First-principles data

Q: What does AMSET (r²SCAN's bands fitted to HSE06's, with spin-orbit coupling) give for AlGa4InN6 (Pmm2, #25) (temperature: 300, bands: hse06, carriers: holes, doping: 19)?
A: The p-type Seebeck coefficient S (10¹⁹ cm⁻³, 300 K, AMSET) is 322 μV/K.

Q: What does PBEsol+SOC give for MnMo4 (R-3m, #166) (remark: not the ground state)?
A: The magnetic moment per atom is 0.45 Bohr magnetons per atom.